Q: What does PET-OMAD-S (machine-learned potential) give for InTeS (space group Cmcm)?
A: The volume of the conventional unit cell is 309.1 Å³ and the number of formula units Z is 4.

Q: What does r2SCAN give for Zr6Bi2O15 (space group P-1)?
A: The volume of the conventional unit cell is 600.3 Å³ and the number of atoms in the cell is 46.

Task: estimate the WC result for InBiLaS4Cl (space group Cm).
Answer: volume of the conventional unit cell (Z = 2) 371.7 Å³

Task: estimate the MACE-MPA-0 (machine-learned potential) result for BaSrZrRuO6 (space group F-43m).
Answer: volume of the conventional unit cell (40 atoms) 558.1 Å³ and volume per atom 13.95 Å³

Task: estimate the r2SCAN result for BaSi (space group Cmcm).
Answer: volume of the conventional unit cell (Z = 4) 252.9 Å³ and volume per atom 31.62 Å³

Task: estimate the r2SCAN result for NbRuSrBaO6 (space group Fddd).
Answer: volume of the conventional unit cell (Z = 16) 2088 Å³

Task: estimate the r2SCAN result for Rb2O (space group P4/nmm).
Answer: volume of the conventional unit cell (Z = 2) 149.7 Å³

Q: What does PBEsol give for HfNbV2O8 (space group Pmmm)?
A: The volume of the conventional unit cell is 131.1 Å³, the number of atoms in the cell is 12 and the volume per atom is 10.92 Å³.

Task: estimate the r2SCAN result for Al4In3AgBa2 (space group P-4m2).
Answer: volume of the conventional unit cell 258.0 Å³ and number of formula units Z 1

Q: What does PBE give for AlNi9La2 (space group Cmmm)?
A: The volume of the conventional unit cell (24 atoms) is 348.7 Å³.

Task: estimate the LDA result for AlPd5Hf (space group P4/mmm).
Answer: volume of the conventional unit cell 106.7 Å³, number of formula units Z 1 and volume per atom 15.24 Å³

Q: What does LDA give for W2SSe3 (space group P3m1)?
A: The volume of the conventional unit cell is 113.3 Å³, the number of formula units Z is 1 and the volume per atom is 18.88 Å³.

Task: estimate the r2SCAN result for ZnGa2Ge3Te2 (space group C2).
Answer: volume of the conventional unit cell 421.6 Å³ and number of formula units Z 2

Task: estimate the r2SCAN result for V6ZnSn (space group P4/mmm).
Answer: volume of the conventional unit cell (8 atoms) 118.0 Å³

Q: What does r2SCAN+rVV10 give for SnCF8 (space group P-42m)?
A: The volume of the conventional unit cell is 156.3 Å³ and the number of formula units Z is 1.

Q: What does LDA give for anhydrite (CaSO4)?
A: The volume of the conventional unit cell (Z = 4) is 292.7 Å³.